Task: estimate the r2SCAN+SOC result for a neutral silicon-on-platinum antisite (Si_Pt) in rhombohedral Ca2PtSi in R3m (pure-element reservoirs, 28-atom supercell) (remark: doubtful: it includes the strain energy of another functional's geometry).
Answer: E_f 1.47 eV

Q: What does vdW-DF2 give for a neutral oxygen-site vacancy (V_O) in orthorhombic LaMgNO in Pmc2_1 (pure-element reservoirs, 32-atom supercell) (remark: doubtful: it includes the strain energy of another functional's geometry)?
A: The E_f is 6.55 eV.

Q: What does r²SCAN give for a neutral silicon-site vacancy (V_Si) in cubic H6K2Si in Fm-3m (pure-element reservoirs, 36-atom supercell)?
A: The E_f is 2.01 eV.

Task: estimate the rVV10 result for a neutral selenium-site vacancy (V_Se) in trigonal BrCrSe in P3m1 (pure-element reservoirs, 27-atom supercell).
Answer: E_f 2.81 eV

Q: What does r2SCAN+rVV10 give for a neutral scandium-site vacancy (V_Sc) (site 3 of 3) in triclinic SbScSeTe2 in P1 (pure-element reservoirs, 30-atom supercell) (remark: doubtful: the cell, or its vacuum, may be too small for this result)?
A: The E_f is 5.09 eV.

Task: estimate the r²SCAN result for a neutral magnesium-site vacancy (V_Mg) in rhombohedral ordered Mg0.8Hg0.2S in R3m (Wyckoff position 3a at (0, 0, 0.2), Mg-rich limit).
Answer: E_f 5.35 eV

Task: estimate the HSE result for a neutral O interstitial in PbPoMnO6 in P312 (27-atom cell, from the pure elements) (remark: doubtful: it includes the strain energy of another functional's geometry).
Answer: E_f 3.43 eV

Task: estimate the DFT-LDA result for a neutral niobium-site vacancy (V_Nb) (site 1 of 2) in alpha-NbO2 in I4_1/a (48-atom simulation cell, O-rich chemical potentials) (remark: doubtful: it includes the strain energy of another functional's geometry).
Answer: E_f -4.86 eV

Task: estimate the MACE-MPA-0 (machine-learned potential) result for a neutral oxygen-site vacancy (V_O) (next to 1 Rh) in trigonal Ba3BiO9Rh2 in P-3m1 (pure-element reservoirs, 30-atom supercell).
Answer: E_f 1.63 eV

Task: estimate the AM05 result for a neutral selenium-site vacancy (V_Se) (site 6 of 7) in monoclinic ordered Cd0.875Hg0.125Se0.875Te0.125 in Cm (pure-element reservoirs, 32-atom supercell) (remark: doubtful: it includes the strain energy of another functional's geometry).
Answer: E_f 2.73 eV

Task: estimate the r²SCAN result for a neutral B-on-Al antisite in Ti3AlB4 in Pmmm (32-atom cell, from the pure elements).
Answer: E_f 1.88 eV

Q: What does r²SCAN give for a neutral copper-site vacancy (V_Cu) (site 3 of 3) in monoclinic Ag2CaCu9 in C2/m (pure-element reservoirs, 36-atom supercell)?
A: The E_f is 1.11 eV.

Task: estimate the r2SCAN+U result for a neutral oxygen-site vacancy (V_O) in triclinic Ba2MoO6Y in P-1 (2i, frac. coords. 0.24 0.72 1.0, μ_O at the O-rich limit).
Answer: E_f 4.77 eV

Q: What does GAM give for a neutral oxygen-site vacancy (V_O) (site 2 of 3) in monoclinic KO3Ta in C2/m (pure-element reservoirs, 30-atom supercell) (remark: doubtful: it includes the strain energy of another functional's geometry)?
A: The E_f is 6.59 eV.

Task: estimate the PET-MAD-S 1.6 (machine-learned potential) result for a neutral tantalum-site vacancy (V_Ta) in tetragonal GeTaTi in I4/mmm (pure-element reservoirs, 30-atom supercell).
Answer: E_f 1.19 eV

Task: estimate the r²SCAN result for a neutral Rh vacancy in CaRh2B2 in Fddd (Rh-rich).
Answer: E_f 3.69 eV

Q: What does GGA-PBEsol give for a neutral zinc-site vacancy (V_Zn) in tetragonal GaIr2Zn2 in P4/mbm (pure-element reservoirs, 30-atom supercell)?
A: The E_f is 1.73 eV.

Q: What does rVV10 give for a neutral Ga vacancy (site 2 of 8) in Ga8Se3S5 in P1 (32-atom cell, from the pure elements)?
A: The E_f is 2.13 eV.

Task: estimate the DFT-LDA result for a neutral strontium self-interstitial (Sr_i) in rhombohedral Ba3Pt3Sr in R-3 (pure-element reservoirs, 28-atom supercell) (remark: doubtful: it includes the strain energy of another functional's geometry).
Answer: E_f -2.00 eV

Task: estimate the PET-OMat-S (machine-learned potential) result for a neutral Mo-on-Ta antisite in TaNbMoP3 in Amm2 (30-atom cell, from the pure elements).
Answer: E_f 0.60 eV

Task: estimate the GGA-PBEsol result for a neutral titanium-on-cobalt antisite (Ti_Co) in tetragonal CoCrTi2 in P4/mmm (pure-element reservoirs, 32-atom supercell).
Answer: E_f 1.40 eV

Task: estimate the r²SCAN result for a neutral Zn vacancy in Zn2SiS4 in I-42m (Zn-rich).
Answer: E_f 4.50 eV

Q: What does GGA-PBEsol give for a neutral copper-site vacancy (V_Cu) in hexagonal BCuPd3Sr in P6/mmm (pure-element reservoirs, 36-atom supercell)?
A: The E_f is 0.96 eV.

Q: What does r²SCAN give for a neutral nitrogen-site vacancy (V_N) in tetragonal BCaN3Sr2 in P4/mmm (Wyckoff position 1a at (0, 0, 0), N-rich limit)?
A: The E_f is 2.62 eV.